{"compound": "TiNbAl2", "space_group": "I4/mmm, No. 139", "method": "GGA-PBEsol", "compression modulus [GPa]": 139}
{"compound": "La2YH6F3", "space_group": "R-3m", "method": "SevenNet-l3i5 (machine-learned potential)", "formation enthalpy [eV per atom]": -1.70}
{"compound": "Mg3PbS4", "space_group": "Pm-3m, No. 221", "method": "LAK", "cell volume per atom [Å³/atom]": 20.9}
{"compound": "BaLi5", "space_group": "P6/mmm, No. 191", "method": "r2SCAN meta-GGA", "elastic constant C33 [GPa]": 14.98, "elastic constant C44 [GPa]": 5.78, "Hill-averaged Poisson ratio": 0.335, "speed of sound (longitudinal, polycrystalline) [km/s]": 3.328, "polycrystalline shear wave velocity [km/s]": 1.659, "θ_D from elastic constants [K]": 178.6}
{"compound": "K2LiAlP2", "space_group": "Ibam, No. 72", "method": "r2SCAN meta-GGA", "high-frequency dielectric constant ε_∞ (r2SCAN)": 5.30}
{"compound": "rhombohedral antimony", "system": "+2% biaxial strain parallel to (0001), zero out-of-plane strain", "method": "GGA-PBE", "elastic strain energy [meV/atom]": 8.778, "average in-plane normal stress (+ tensile, − compressive) [GPa]": 2.080}
{"compound": "NbMo", "space_group": "P4/nmm, No. 129", "system": "SL with (m, n) = (2, 2)", "method": "GGA-PBEsol", "average DOS within approximately ±0.4 eV of the Fermi level [states/eV per atom]": 0.640, "isotropic shear modulus μ (Hill approximation) [GPa]": 93.50, "E_VRH [GPa]": 247.3, "direction-averaged Drude plasma frequency [eV]": 8.159, "Drude plasma frequency for light polarized in the basal plane [eV]": 8.277, "ħω_p,c [eV]": 7.916}
{"compound": "B1 lutetium monosulfide", "system": "(001) surface plane, thickness t = 15.9 Å", "method": "r2SCAN+D3(BJ)+SOC", "remark": "doubtful: it includes the strain energy of another functional's geometry", "γ_surf [J/m²]": 0.87}
{"compound": "Ta2MoN3", "space_group": "P-6m2, No. 187", "method": "GGA-PBEsol", "remark": "doubtful", "ρ_ab (phonon-limited, 300 K) [micro-ohm cm]": 68.79, "e-ph resistivity at 300 K (I ∥ c) [micro-ohm cm]": 91.43, "electron-phonon mass enhancement parameter λ": 2.022, "electronic mean free path at T = 300 K [nm]": 3.158}
{"compound": "HgCdO2", "space_group": "R-3m, No. 166", "method": "r2SCAN+rVV10, averaged at 300 K", "average hole effective mass [m_e]": 1.25}
{"compound": "CaAl2O(BO3)2", "space_group": "R32, No. 155", "method": "r2SCAN meta-GGA", "cell volume per atom [Å³/atom]": 13.1}
{"compound": "magnesium selenate", "space_group": "Cmcm, No. 63", "method": "GGA-PBE", "net magnetic moment μ [μB/atom]": 0.00}
{"compound": "Tl3NbTe4", "space_group": "I-43m", "method": "the Wannier-Mott model (on r2SCAN's masses and permittivity)", "remark": "by the Wannier-Mott model", "calculated exciton binding energy included in the optical gap [eV]": 0.04}
{"compound": "B11C58N11", "space_group": "Pm, No. 6", "method": "r2SCAN+rVV10", "volumetric mass density [g/cc]": 2.30, "ΔE vs. competing phases [meV/atom]": 29, "cohesive energy [eV per atom]": 7.47}
{"compound": "Ca5Pd9B2Bi2", "space_group": "P-6m2, No. 187", "method": "r2SCAN meta-GGA", "formation enthalpy [eV per atom]": -0.68}
{"compound": "Li2CuTaSe4", "space_group": "P-42m, No. 111", "method": "r2SCAN meta-GGA", "cell volume per atom [Å³/atom]": 27.7}